Computed values

- Sc4Te3Se (Cmmm), +2.4% uniaxial strain along [100], other dimensions held: PBEsol mean density of states in a window of roughly ±0.2 eV centred on E_F 0.625 states/eV per atom, energy relative to the unstrained structure 4.293 meV per atom, uniaxial stress σ (positive in tension) 2.643 GPa
- SrBiO3 (C2/m, #12): HSE06 ε_inf 6.09, refraction index 2.47, birefringence magnitude 0.093, reflectivity below the band gap 0.179, α_e 11.7 Å³ per formula unit
- Nb3B2 (P4/mbm, #127), at a temperature of 600 K: r2SCAN (remark: metallic, and in good metals electrons carry most of the heat; by r2SCAN, their part is 83 W/(m K) at 300 K; the lattice part leaves out scattering by electrons, so may be too high) lattice thermal conductivity along the a axis 58 W m⁻¹ K⁻¹, b-axis lattice thermal conductivity 58 W m⁻¹ K⁻¹, κ_L along c 68 W m⁻¹ K⁻¹
- NaAg2PSe4 (I-42m, #121): r2SCAN + spin-orbit coupling r2SCAN E_g w/ SOC 0.87 eV
- (C2H6OS)(CH2Cl2) (P-1): r2SCAN+rVV10 Pugh's ratio B/G 1.89, longitudinal sound velocity v_L 3.29 km/s, v_t 1.83 km/s, Debye-averaged speed of sound 2.04 km/s, Debye temperature 270 K, glass limit of κ_lat 0.76 W m⁻¹ K⁻¹
- Pb2AlNbO6 (Fm-3m): MACE-MPA-0 (machine-learned potential) ΔE_f -2.25 eV/atom
- Ga5AlO9 (P-3, #147): r2SCAN+rVV10 compression modulus 243 GPa
- Li2SeO4·H2O (P21): r2SCAN maximum Pockels coefficient r_max 1.13 pm/V, maximum n³r 4.07 pm/V, maximum n³r/ε with ε along the applied field 0.66 pm/V
- SrIrPdGaSn (P4/nmm, #129): r2SCAN mean Bader atomic volume of strontium 18.3 Å^3, mean Bader atomic volume of iridium 27.9 Å^3, mean Bader atomic volume of palladium 22.4 Å^3, mean Bader atomic volume of gallium 16.4 Å^3, mean Bader atomic volume of tin 20.1 Å^3
- Ca2Ag3In2 (C2/m, #12): r2SCAN absolute value of the nuclear quadrupole coupling constant of indium 127 MHz, highest nuclear quadrupole resonance frequency of indium 20.8 MHz
- CaPd4In2Ga (R-3m): r2SCAN maximum ρλ over the transport axes 20.3 ×10⁻¹⁶ Ω m²
- Mg3Zn2Se5 (I-4m2, #119), [110] axis strained by +3%, remaining dimensions unchanged: HISS calculated bandgap energy 3.26 eV
- AgInTeSe (Cc, #9), nitrogen atom occupying a tellurium lattice site: HSE06 ε(0/-) − E_v 0.04 eV, E_c − ε(0/-) 0.88 eV
- orthorhombic Cu2GeTe3 (010)/tetragonal GeO2 (100) stack: r2SCAN+rVV10 (remark: this method failed a lab check: work of separation) interfacial work of separation 0.409 J/m²
- film of orthorhombic SrNbO3 (010) on cubic BaO (100): r2SCAN+rVV10 with HSE06 band edges (remark: this method failed a lab check: a barrier's change between two metals on one substrate) E_c − E_F at the interface -0.02 eV, E_F − E_v at the interface 3.24 eV
- Pm-3m LaPd3(110) on Pmn21 TaIrTe4(001): r2SCAN+rVV10 interfacial work of separation 1.46 J/m², d_min (film–substrate) 2.52 Å, work function of LaPd3 minus that of TaIrTe4 -0.29 eV
- Ti2Se3 (R-3, #148): r2SCAN net magnetic moment μ 0.16 μB/atom
- C14H14F6N2O6S2 (P-1): r2SCAN+rVV10 convex hull distance ΔE_hull 247 meV per atom, E_coh per atom 4.72 eV/atom, calculated density 1.81 g/cc
- spinel ZnCr2S4 (Fd-3m, #227): r2SCAN average Zn vibrational frequency ω_av 150 cm^-1, average Cr vibrational frequency ω_av 243 cm^-1, average S vibrational frequency ω_av 279 cm^-1
- Rb2Ni3RhF12 (R-3m, #166): r2SCAN+U rubidium 4p occupation number per atom 6.0, barycentre of the filled part of the Rb 4p band referenced to the Fermi energy -9.09 eV, nickel 3d occupation number per atom 8.1, barycentre of the filled part of the Ni 3d band referenced to the Fermi energy -2.45 eV, rhodium 4d occupation number per atom 6.8, barycentre of the filled part of the Rh 4d band referenced to the Fermi energy -2.47 eV
- Fe2PdS4 (P-1, #2): r2SCAN+rVV10 V/N 21.4 A^3/atom
- Ba2Ag3SnSb4 (P-4m2): r2SCAN+rVV10 V_zz at the Ba nucleus 0.70 ×10²¹ V/m², quadrupole asymmetry parameter for barium 0.06, absolute value of the nuclear quadrupole coupling constant of barium 4.00 MHz, highest nuclear quadrupole resonance frequency of barium 2.00 MHz, V_zz at the Sn nucleus -16.8 ×10²¹ V/m², quadrupole asymmetry parameter for tin 0.00
- Sc2Mg3Co2 (Cmmm, #65): r2SCAN AFM ordering temperature (T_N) 476 K, magnetic transition temperature from mean-field theory (MFT) 756 K, paramagnetic Curie temperature θ_p 721 K, energy width of the spin-wave spectrum 937 meV
- nevskite (BiSe): HSE06 + spin-orbit coupling undoped conductivity σ divided by scattering time τ at 300 K 8.9 ×10¹⁸ per Ω m s, undoped conductivity σ divided by scattering time τ at 600 K 14 ×10¹⁸ per Ω m s, undoped conductivity σ divided by scattering time τ at 900 K 18 ×10¹⁸ per Ω m s
- NaCl-type YbTe: HSE06 elastic stiffness coefficient c33 92.6 GPa, elastic stiffness coefficient c44 19.8 GPa, elastic stiffness coefficient c66 19.8 GPa
- Ni5CuB2 (Immm, #71): r2SCAN volume-normalized absorption cross section of a small nanosphere in water (400–700 nm) 18 μm²/μm³, volume-normalized absorption cross section of a small nanosphere in water (700–1350 nm) 5.2 μm²/μm³
- NpFeC2 (Amm2, #38): r2SCAN D(E_F) with spin-orbit interaction 0.59 per eV per atom
- Y2PtCu3Ge4 (P-4m2, #115): r2SCAN shear elastic modulus 35.2 GPa, E-modulus 95.9 GPa, ν 0.36, calculated density 8.26 g/cc, bulk modulus (K) 115 GPa, universal anisotropic index 0.11
- Ba3CaRu2O9 (P-3m1, #164): r2SCAN mean linear expansion coefficient α at 100 K 5.8 ppm/°C, mean linear expansion coefficient α at 200 K 8.8 ppm/°C, mean linear expansion coefficient α at 300 K 10.3 ppm/°C, mean linear expansion coefficient α at 400 K 11.0 ppm/°C, mean linear expansion coefficient α at 500 K 11.4 ppm/°C, mean linear expansion coefficient α at 700 K 11.8 ppm/°C
- Be2Sn2AsP3 (C2, #5), valence-band holes: r2SCAN + spin-orbit coupling (remark: The undoped crystal's own electrons and holes change the coefficient by 10 μV/K or more up to 10¹⁸ per cm³ at 900 K, and the second set's often at heavier doping and lower temperature too. Those values hang on the gap, and on giving electrons and holes the same relaxation time. r2SCAN usually makes a gap too narrow. HSE06 gives these bands a gap of 1.44 eV) maximum S²σ/τ at 300 K 9.2 ×10¹⁰ W/(m K² s), maximum S²σ/τ at 600 K 32 ×10¹⁰ W/(m K² s), maximum S²σ/τ at 900 K 63 ×10¹⁰ W/(m K² s)
- LaCO (C2/m), electrons: HSE06 + spin-orbit coupling Seebeck coefficient S at T = 600 K and doping concentration 1e+18 cm⁻³ -710 μV/K, Seebeck coefficient S at T = 600 K and doping concentration 1e+19 cm⁻³ -511 μV/K, Seebeck coefficient S at T = 600 K and doping concentration 1e+20 cm⁻³ -314 μV/K, Seebeck coefficient S at T = 600 K and doping concentration 1e+21 cm⁻³ -131 μV/K
- Ca3SiN3F (C2/c): r2SCAN + spin-orbit coupling valence-band spin splitting 0.00 meV, valence-band spin-splitting constant 0.00 eV Å, magnitude of the conduction-band spin splitting 0.00 meV, spin-splitting parameter α of the conduction band 0.00 eV Å